Simulation summary

Formula	Space group	Case	Functional	Remark	Result	observed
WNi3Cd2	P4/mmm	-	HSE06 hybrid DFT	-	energy of formation 0.12 eV per atom	-
Mo3Se6Te2Ti	Imm2	+2.25% biaxial strain in (010), no Poisson relaxation	rev-vdW-DF2	-	density of states within about 0.4 eV of the Fermi level 0.452 states/eV per atom; energy relative to the unstrained cell 11.18 meV/atom; mean in-plane stress, positive in tension 3.659 GPa	-
GeKSe3Y	P21/m	-	r²SCAN+rVV10	-	volume 29.0 Å³ per atom	-
GdRe4Si2	Pnnm	-	r2SCAN meta-GGA	-	electrons per atom (filled shells, Gd 5d) 2.3; band centre from the Fermi level (filled shells, Gd 5d) -3.04 eV; electrons per atom (filled shells, Gd 4f) 7.1; band centre from the Fermi level (filled shells, Gd 4f) -4.79 eV; electrons per atom (filled shells, Re 5d) 6.0; band centre from the Fermi level (filled shells, Re 5d) -3.15 eV	-
rock-salt IRb	-	structure relaxed with r2SCAN+rVV10	PBE0	-	computed least direct gap 5.62 eV	band gap 6.1 eV (rocksalt)
Hf7As4	C2/m	-	r2SCAN meta-GGA	metallic, and in good metals electrons carry most of the heat	bulk over shear modulus 1.91; longitudinal sound speed 4.49 km/s; transverse sound speed 2.49 km/s; mean sound speed 2.77 km/s; Debye temperature 309 K; minimum lattice thermal conductivity 0.74 W/(m K)	-
CoFe2Y	R-3m	-	r2SCAN meta-GGA	-	resistivity times mean free path along worst axis 24.2 ×10⁻¹⁶ Ω m²; spin polarisation of current 42 %	-
GdNbO4	C2/c	biaxial ε∥ = +3%, (001) plane	mBEEF	-	largest spin moment on one atom 6.824 μB	-
GaRh4Sc2Zn	P4/mmm	-	DFT (PBEsol)	-	energy of formation -0.88 eV per atom	-
In2Ga2Al3P7	R3m	-	PET-OMat-S (machine-learned potential)	-	volume 22.4 Å³ per atom	-
BiGaIn2S6	P21/m	vacant bismuth site	HSE06 hybrid DFT	further charges may be stable	transition level above valence band (+3/+1) 0.34 eV; transition level below conduction band (+3/+1) 2.38 eV; transition level above valence band (+1/-1) 1.51 eV; transition level below conduction band (+1/-1) 1.21 eV; transition level above valence band (-1/-3) 1.51 eV; transition level below conduction band (-1/-3) 1.21 eV	-
Nb5PtTi6	Immm	-	r2SCAN meta-GGA	-	states at Fermi level with spin-orbit coupling 1.45 per eV per atom; cohesive energy with spin-orbit coupling 5.54 eV/atom	-
Ge2NbSi2W	C2/m	(100)-oriented surface, slab thickness = 8.1 Å	optB88-vdW	-	density of states within about 0.2 eV of the Fermi level 0.558 states/eV per atom	-
AsH2Na	Cm	-	r2SCAN meta-GGA	-	volume 16.6 Å³ per atom	-
CrF6Ir	R-3	T = 600 K	r²SCAN+U	-	lattice thermal conductivity 7.9 W/(m K); isotopically pure lattice thermal conductivity 7.9 W/(m K); lattice thermal conductivity in 100 nm grains 6.0 W/(m K); lattice thermal diffusivity 2.4 mm²/s; isochoric heat capacity 3.29 MJ/(m³ K); heat capacity weighted anharmonic linewidth percent of frequency 4.0	-
Mn2Ni9Zn	P4/mmm	-	r2SCAN meta-GGA	-	site moments (Mn) 3.51 μB; site moments (Zn) -0.04 μB	-